DFT results

formula & symmetry & system & theory & remark & result \\
\hline
CaSc2Pt2 & #139 & - & r²SCAN & - & volume-specific absorption cross-section σ_abs/V of a small sphere in H₂O (400–700 nm) 23 μm²/μm³; volume-specific absorption cross-section σ_abs/V of a small sphere in H₂O (700–1350 nm) 8.0 μm²/μm³ \\
CuBS2 & I-42d & - & r2SCAN shifted to the HSE06 gap & - & real part of the refractive index at 589 nm with the electric field perpendicular to c 2.83; nc(589 nm) 2.80 \\
MoSe4I & P-1 & - & r2SCAN+rVV10 & - & Mo-site Vzz 2.34 ×10²¹ V/m²; electric field gradient asymmetry η at the molybdenum nucleus 0.95; abs(CQ) for Mo 1.25 MHz; position of the highest-frequency peak in the molybdenum NQR spectrum 0.333 MHz; I-site Vzz 41.5 ×10²¹ V/m²; electric field gradient asymmetry η at the iodine nucleus 0.42 \\
Sr3Co2O4Cl2 & #139 & - & r2SCAN+U and HSE06 & - & vibrational frequency with the highest IR intensity 310 1/cm; integrated intensity of the strongest infrared absorption band 2555 km/mol; total intensity of the IR-active modes 5664 km/mol; max. polar LO freq. 593 1/cm \\
LuNbO4 & P2/c & Pm on Lu's site, in the growth that favours it most & r2SCAN with HSE06 band edges & - & formation energy at the VBM for charge state 0 0.22 eV \\
MgCu5In2 & #123 & - & r²SCAN & - & unscreened Drude plasma frequency ħω_p 8.03 eV; smallest principal value of unscreened ħω_p 7.73 eV; ħω of the lowest plasmon 12.60 eV; total solar absorptance of an opaque surface 27 %; T_vis of a 10 nm film 26 %; width of the photon-energy range with hyperbolic dispersion 0.00 eV \\
BaLa2O4 & Pnma & holes & r2SCAN with spin–orbit coupling & - & maximum power factor per unit relaxation time (PF/τ) at 900 K 13 ×10¹⁰ W/(m K² s) \\
La16CdNi7Ir8O48 & #2 & - & r2SCAN+U & the magnetic order is undecided & highest magnetic moment on any atom 1.68 μ_B; saturation magnetic polarisation Js 0.00 T; energy gain of the FM state over the most stable alternative spin configuration -7 meV per magnetic atom \\
Sr3AlAs3 & #64 & - & r2SCAN+rVV10 & - & Pugh ratio (K/G) 1.80; P-wave velocity VP 4.42 km s⁻¹; shear wave velocity 2.49 km s⁻¹; average elastic wave velocity vm 2.77 km s⁻¹; Debye temperature TD 270 K; κL,min 0.56 W/(m K) \\
Cd2Zn3O5 & Imm2 & - & PET-OMAD-S (machine-learned potential) & - & V/N 13 Å^3/atom \\
Ag3V4O12 & #1 & - & r2SCAN+U+rVV10 & the magnetic order is undecided & magnetization M 0.1 μ_B/atom \\
TiSi2(010) [Cmcm]/YZn(100) interface & - & - & r2SCAN+rVV10 & - & work of separation 3.95 J/m2; minimum distance across the interface d_min 2.94 Å; work function difference (TiSi2 minus YZn) 2.12 eV \\
chalcocyanite (CuSO4) & - & - & HSE06 & - & calculated min. direct gap 3.94 eV \\
ZnGa2Te2S2 & #5 & - & r2SCAN+rVV10 & - & V/N 25 Å^3/atom \\
Zr2GaSi & #38 & - & r²SCAN & - & volume-specific absorption cross-section σ_abs/V of a small sphere in H₂O (400–700 nm) 14 μm²/μm³; volume-specific absorption cross-section σ_abs/V of a small sphere in H₂O (700–1350 nm) 5.8 μm²/μm³ \\
AlAs/ZnS1−xTex (x = 0.3125) on GaAs(110) & - & - & HSE06 with spin–orbit coupling & this method failed a lab check: barrier for electrons & conduction-band offset (ZnS0.6875Te0.3125 minus AlAs) -0.167 eV \\
Hf2CN4 & P-3m1 & - & GGA-PBEsol & - & reciprocal of the direction-averaged inverse hole effective mass 1.346 m_e; arithmetic mean of the Voigt and Reuss shear moduli 33.28 GPa; modulus of elasticity (Hill average) 94.07 GPa; C11 239.1 GPa; C12 168.5 GPa \\
W2RuCo2Si4 & #156 & - & r2SCAN+rVV10 & - & formation energy -0.2 eV atom⁻¹ \\
La6PdZn & #139 & - & r²SCAN & - & Zn 3d orbital occupancy per atom 9.9; barycentre of the filled part of the Zn 3d band referenced to the Fermi energy -7.26 eV \\
CuGa2Cl8 & #14 & - & r2SCAN+U+rVV10 & - & Cu magnetic moment 0.60 μ_B \\
CaZnIn4 & #63 & - & r²SCAN & - & interband ε2 at 3 eV 11; interband ε2 at 5 eV 2.7 \\
GaPO4 & #82 & - & r²SCAN & - & O-site Vzz 11.1 ×10²¹ V/m²; electric field gradient asymmetry η at the oxygen nucleus 0.37; abs(CQ) for O 6.87 MHz; position of the highest-frequency peak in the oxygen NQR spectrum 2.01 MHz \\
Cs4CuO2 & C2/m & - & r2SCAN+rVV10 & - & avg. Bader vol. (Cs) 58.7 Å³; avg. Bader vol. (Cu) 23.4 Å³; avg. Bader vol. (O) 16.8 Å³ \\
MgZr5In3 & #193 & - & r²SCAN & - & V/N 22 Å^3/atom \\
Cs4Ac3BiS8 & #166 & - & r2SCAN+rVV10 & - & formation energy -1.9 eV atom⁻¹ \\
MgAl2O4(111)/La4Ti3O12(0001) & - & - & r2SCAN+rVV10 with HSE06 band edges & - & valence-band offset (MgAl2O4 minus La4Ti3O12) 0.03 eV; conduction-band offset (MgAl2O4 minus La4Ti3O12) 2.80 eV \\
Ag6HfF12 & #148 & - & r²SCAN & - & V/N 15 Å^3/atom \\
MgMo2O7 & #4 & holes & HSE06 with spin–orbit coupling & The holes are so heavy that they may hop rather than move in bands, which the calculation assumes & maximum power factor per unit relaxation time (PF/τ) at 300 K 3.1 ×10¹⁰ W/(m K² s); maximum power factor per unit relaxation time (PF/τ) at 600 K 2.5 ×10¹⁰ W/(m K² s); maximum power factor per unit relaxation time (PF/τ) at 900 K 2.4 ×10¹⁰ W/(m K² s) \\
Bi3InSe6 & #160 & - & r2SCAN+rVV10 & - & elastic stiffness C11 75.9 GPa; elastic stiffness C12 38.0 GPa; elastic stiffness C13 19.1 GPa; elastic stiffness C33 36.1 GPa; elastic stiffness C44 12.6 GPa; elastic stiffness C14 1.2 GPa \\
CdSnGeZnO4 & Pm & - & GGA-PBEsol & - & minimum optical phonon frequency ω_min at the Γ point (imaginary modes negative) 62.30 1/cm \\
CdAlAsSe & #160 & electrons & HSE06 with spin–orbit coupling & - & peak τ-scaled power factor σS²/τ at 900 K under the constraint abs(S) ≥ 100 μV K⁻¹ 7.0 ×10¹⁰ W/(m K² s) \\
Ba3TiTa4O15 & Pc & - & r2SCAN shifted to the HSE06 gap & - & refractive index for 589 nm light polarised parallel to the b-axis 2.15; nc(589 nm) 2.17; na(589 nm) 2.20 \\